First-principles data

With r2SCAN, we obtain for BaO6PoRa2 in C2/m, monoclinic a magnetic moment of 0.00 μB per formula unit.